Simulation summary

Q: What does PET-OMat-S (machine-learned potential) give for tetragonal Al₂CuCo (P4/mmm)?
A: The volume of the conventional unit cell (4 atoms) is 49.76 Å³.

Q: What does BLYP give for cubic SnLa₃N (Pm3̄m)?
A: The volume of the conventional unit cell (Z = 1) is 142.6 Å³.

Q: What does SevenNet-0 (machine-learned potential) give for tetragonal ZrSiC₂ (P4̄m2) (remark: doubtful: it relaxed to a cell whose proportions differ from the given one's by over 8%)?
A: The volume of the conventional unit cell (4 atoms) is 52.50 Å³.

Task: estimate the MACE-MPA-0 (machine-learned potential) result for tetragonal FeCrNb₂ (P4/mmm).
Answer: volume of the conventional unit cell (4 atoms) 58.97 Å³

Q: What does r2SCAN meta-GGA give for TaGa (Cmcm)?
A: The volume of the conventional unit cell is 129.4 Å³, the number of formula units Z is 4 and the volume per atom is 16.17 Å³.

Q: What does r2SCAN+rVV10 give for orthorhombic TaGe₂ (Fddd)?
A: The volume of the conventional unit cell (48 atoms) is 858.7 Å³.

Task: estimate the r2SCAN+rVV10 result for cubic SnIn₄Se₄ (Pa3̄).
Answer: volume of the conventional unit cell 2085 Å³ and number of atoms in the cell 72

Task: estimate the MACE-MPA-0 (machine-learned potential) result for tetragonal Ti₂SrCaO₆ (P4mm).
Answer: volume of the conventional unit cell 121.8 Å³ and number of formula units Z 1